Calculated properties

| crystal | symmetry | functional | V/N [Å³ per atom] |
|---|---|---|---|
| K2ThBr4Cl2 | C2/m | r2SCAN+rVV10 | 34.1 |
| Hg2WO4 | C2/c | r2SCAN+rVV10 | 15.9 |
| BiIn2SbTe6 | Pm | SCAN+rVV10 | 32.4 |
| AlNbO4 | Cmmm | LDA | 10.1 |